1. Au₂Hf₂O₅ (P2₁/c, monoclinic): r²SCAN unit cell volume (72 atoms) 920.9 Å³
2. KSbS₂ (C2/c, monoclinic): r²SCAN+rVV10 unit cell volume (16 atoms) 458.4 Å³
3. PmRhTe (F-43m): r²SCAN unit cell volume (12 atoms) 288.6 Å³
4. Zr₃Be₄H (Imm2, orthorhombic): r²SCAN unit cell volume 214.2 Å³, number of formula units Z 2
5. Rb₃Mn₂O₈ (R3̄m, rhombohedral): r²SCAN unit cell volume (hexagonal axes) 668.8 Å³, number of formula units Z 3
6. In2SeS (P3m1): rev-vdW-DF2 unit cell volume 131.0 Å³, number of formula units Z 1
7. SrSn₂I₆ (C2/m, monoclinic): r²SCAN+rVV10 unit cell volume 764.1 Å³, number of formula units Z 2
8. Ti₈Si₅Ge₃ (C2/m, monoclinic): MACE-MPA-0 (machine-learned potential) (remark: doubtful) unit cell volume 485.9 Å³, number of formula units Z 2
9. Li₂InGe (Fm3̄m, cubic): r²SCAN unit cell volume (16 atoms) 274.2 Å³
10. MgYLu2O (P4/mmm): SCAN unit cell volume 104.5 Å³, number of atoms in the cell 5
11. CdZn₄Te₅ (I4̄, tetragonal): PBEsol unit cell volume 580.8 Å³, number of atoms in the cell 20
12. Cs2Hg3I8 (Cm): vdW-DF-cx unit cell volume (26 atoms) 1146 Å³
13. H₂Sb₂HfO₆ (P3̄m1, trigonal): PBE+D3(BJ) unit cell volume 169.2 Å³, number of formula units Z 1
14. Eu₄SSe₂Te (Cmmm, orthorhombic): PBEsol unit cell volume (16 atoms) 435.2 Å³
15. Zr₅TaSi₄ (P4/m, tetragonal): r²SCAN unit cell volume (Z = 1) 181.7 Å³
16. PdS (P4₂/mmc, tetragonal): r²SCAN+rVV10 unit cell volume 74.45 Å³, number of formula units Z 2
17. Ag₈Ge (C2/m, monoclinic): r²SCAN unit cell volume 311.3 Å³, number of formula units Z 2
18. As₂Te₂Se (Immm, orthorhombic): LDA unit cell volume 253.4 Å³, number of atoms in the cell 10
19. Ta₂W₅ (C2/m, monoclinic): PBEsol unit cell volume (Z = 2) 226.0 Å³
20. PbTi2SnW2O12 (P1): r²SCAN unit cell volume (Z = 1) 222.5 Å³
21. Mn3CoNi2 (P4/mmm): MEAM (force field) unit cell volume (6 atoms) 69.37 Å³
22. SrAs2F8 (C2/m): r²SCAN+D3(BJ) unit cell volume (22 atoms) 325.3 Å³
23. CaGeN2 (Pbca): HSE06 unit cell volume (Z = 16) 851.8 Å³
24. HfV₂SSe₅ (P3m1, trigonal): r²SCAN+D3(BJ) unit cell volume 193.0 Å³, number of formula units Z 1
25. MgGa₂GeO₆ (C2/c, monoclinic): r²SCAN unit cell volume (40 atoms) 416.8 Å³
26. Pt₂Si (I4/mmm, tetragonal): MACE-MPA-0 (machine-learned potential) (remark: doubtful) unit cell volume (Z = 2) 93.68 Å³
27. Lu2TeS (R3m): HSE06 unit cell volume (hexagonal axes) 277.5 Å³, number of formula units Z 3
28. Ba₂HfSnO₆ (P4/mmm, tetragonal): r²SCAN unit cell volume (20 atoms) 286.8 Å³
29. scheelite-type NaLaW₂O₈ (I4̄, tetragonal): r²SCAN unit cell volume 332.4 Å³, number of formula units Z 2, volume per atom 13.85 Å³
30. FrMnAs (P4/nmm, tetragonal): PBEsol unit cell volume 181.8 Å³, number of formula units Z 2, volume per atom 30.31 Å³
31. VPd3Cu2 (P4/mmm): r²SCAN+SOC unit cell volume 80.83 Å³, number of formula units Z 1, volume per atom 13.47 Å³
32. CsHg₄As₃ (P4/mmm, tetragonal): r²SCAN unit cell volume (8 atoms) 227.3 Å³